Task: estimate the r²SCAN+D3(BJ) result for C₄H₈CuN₂O₄ (P2₁/c).
Answer: unit cell volume (76 atoms) 612.8 Å³ and volume per atom 8.062 Å³

Task: estimate the PET-OMat-S (machine-learned potential) result for BaSi₆N₈ (Imm2).
Answer: unit cell volume 368.0 Å³ and number of atoms in the cell 30

Q: What does r2SCAN give for SrHgBi (P6₃mc) (remark: doubtful)?
A: The unit cell volume is 194.7 Å³ and the number of formula units Z is 2.

Q: What does r2SCAN give for InAl3BiAs3 (Pm)?
A: The unit cell volume is 210.5 Å³ and the number of atoms in the cell is 8.